First-principles data

| compound | symmetry | theory | shear modulus μ [GPa] | Young's modulus [GPa] | Poisson's ratio | volumetric mass density [g/cm3] | bulk modulus [GPa] | universal anisotropy |
|---|---|---|---|---|---|---|---|---|
| ErNi₃Al₉ | R32, rhombohedral | DFT (r2SCAN) | 86.8 | 208 | 0.20 | 4.75 | 115 | 0.02 |